{"formula": "monoclinic LiMn₂F₆", "sg": "C2", "xc": "r2SCAN+U", "effective density of valence states at 300 K [per cm³]": 6.4e+20, "distance to the next valence band of its spin [eV]": 0.29, "distance to the valence top of the other spin [eV]": 2.80}
{"formula": "tetragonal Cs₂NbI₂Cl₄", "sg": "I4/mmm", "xc": "r2SCAN+rVV10", "effective density of valence states at 300 K [per cm³]": 2.3e+19, "distance to the next valence band of its spin [eV]": 1.92, "distance to the valence top of the other spin [eV]": 1.51}
{"formula": "Mg30ZnNbO32", "sg": "P4/mmm", "xc": "r2SCAN", "effective density of valence states at 300 K [per cm³]": 1.6e+21, "distance to the next valence band of its spin [eV]": 0.00}
{"formula": "tetragonal Li₆CrCl₈", "sg": "I4/mmm", "xc": "r2SCAN+U", "effective density of valence states at 300 K [per cm³]": 9.6e+19, "distance to the next valence band of its spin [eV]": 1.33, "distance to the valence top of the other spin [eV]": 2.75}
{"formula": "trigonal NaMo(SO₄)₂", "sg": "P3̄", "xc": "r2SCAN+U", "effective density of valence states at 300 K [per cm³]": 2.3e+21, "distance to the next valence band of its spin [eV]": 0.32, "distance to the valence top of the other spin [eV]": 1.27}
{"formula": "trigonal K₃Mg₂MnF₉", "sg": "P3̄m1", "xc": "r2SCAN+U", "effective density of valence states at 300 K [per cm³]": 2.3e+21, "distance to the next valence band of its spin [eV]": 0.00, "distance to the valence top of the other spin [eV]": 2.88}
{"formula": "C16H12CoN6S2", "sg": "C2/c", "xc": "r2SCAN+rVV10", "effective density of valence states at 300 K [per cm³]": 5.4e+20, "distance to the next valence band of its spin [eV]": 0.00, "distance to the valence top of the other spin [eV]": 0.33}
{"formula": "cubic Ba₂NiUO₆", "sg": "Fm3̄m", "xc": "r2SCAN+U", "effective density of valence states at 300 K [per cm³]": 4.7e+20, "distance to the next valence band of its spin [eV]": 0.00, "distance to the valence top of the other spin [eV]": 0.64}
{"formula": "monoclinic Na₃MnBr₆", "sg": "C2/c", "xc": "r2SCAN+U+rVV10", "effective density of valence states at 300 K [per cm³]": 1.5e+20, "distance to the next valence band of its spin [eV]": 0.00, "distance to the valence top of the other spin [eV]": 0.59}
{"formula": "triclinic FeTeCl₇", "sg": "P1", "xc": "r2SCAN+U+rVV10", "effective density of valence states at 300 K [per cm³]": 3.8e+20, "distance to the next valence band of its spin [eV]": 0.02, "distance to the valence top of the other spin [eV]": 0.02}
{"formula": "monoclinic Cs₃LiCr₂Cl₉", "sg": "C2/m", "xc": "r2SCAN+U+rVV10", "effective density of valence states at 300 K [per cm³]": 1.8e+20, "distance to the next valence band of its spin [eV]": 1.41, "distance to the valence top of the other spin [eV]": 1.76}
{"formula": "rhombohedral Na₃GdBr₃Cl₃", "sg": "R3", "xc": "r2SCAN+rVV10", "effective density of valence states at 300 K [per cm³]": 2.2e+20, "distance to the next valence band of its spin [eV]": 0.00, "distance to the valence top of the other spin [eV]": 0.05}
{"formula": "Eu3Y(PO4)4", "sg": "Cm", "xc": "r2SCAN", "effective density of valence states at 300 K [per cm³]": 2e+21, "distance to the next valence band of its spin [eV]": 0.00, "distance to the valence top of the other spin [eV]": 0.18}
{"formula": "orthorhombic MgFeCrO₄", "sg": "Imma", "xc": "r2SCAN+U", "effective density of valence states at 300 K [per cm³]": 3.2e+19, "distance to the next valence band of its spin [eV]": 0.20, "distance to the valence top of the other spin [eV]": 0.54}
{"formula": "cubic K₄NpTa₃O₁₂", "sg": "Im3̄m", "xc": "r2SCAN", "effective density of valence states at 300 K [per cm³]": 2.4e+20, "distance to the next valence band of its spin [eV]": 0.54, "distance to the valence top of the other spin [eV]": 1.55}
{"formula": "Ag3MnO4", "sg": "C2/c", "xc": "r2SCAN+U", "effective density of valence states at 300 K [per cm³]": 8.1e+19, "distance to the next valence band of its spin [eV]": 0.24, "distance to the valence top of the other spin [eV]": 0.32}